Compound  Space group  Functional  Remark  Result
(11$\bar{2}$1)-oriented intermetallic YMgAl surface  P$\bar{6}$2m, no. 189  r²SCAN  -  F adsorption energy (r2SCAN) -3.163 eV
intermetallic FeNiPd$_7$  Fmm2, no. 42  EAM (force field)  -  volume per atom 14.1 Å³ per atom
melt-quenched amorphous As$_{17}$Sb$_{13}$Te$_{26}$Se$_{44}$  -  r²SCAN+rVV10  a learned potential made the glass; this method failed its lab check; its conductivities tend to be low  κ$_{AF}$ at 300 K 0.149 W/m-K; thermal diffusivity (300 K) 0.117 mm²/s
Al$_3$PtCoPdHf$_3$  P$\bar{6}$, no. 174  PET-OMat-S (machine-learned potential)  -  Hill shear modulus 54.55 GPa; Young's modulus E in the Hill approximation 145.0 GPa; C11 211.9 GPa; C12 88.95 GPa; C13 127.8 GPa; C33 161.3 GPa